Computed values

HSE06 gives MgInBr2Cl [P4/mmm, #123] a volume of the conventional unit cell of 140.8 Å³, a number of formula units Z of 1 and a volume per atom of 28.16 Å³.
PBE gives PbHgTe2 [R-3m, #166] a volume of the conventional unit cell (hexagonal axes) of 384.9 Å³ and a number of formula units Z of 3.
N12 gives delafossite copper(I) gallium oxide [R-3m, #166] a volume of the conventional unit cell (hexagonal axes) of 130.4 Å³, a number of formula units Z of 3 and a volume per atom of 10.87 Å³.
HSE06 gives Au6Cu2Zn [Fmmm, #69] (remark: doubtful: it relaxed to a cell whose proportions differ from the given one's by over 8%) a volume of the conventional unit cell (36 atoms) of 576.1 Å³ and a volume per atom of 16.00 Å³.